Computed values

We ran r2SCAN+rVV10 on monoclinic Zn3In8Sn3N14 (P2_1) and found that its energy above competing phases is 9 meV/atom.
When tetragonal Al2BiAs (I-42d) is calculated with r2SCAN+rVV10 (remark: with spin-orbit coupling), the energy above competing phases is 64 meV/atom.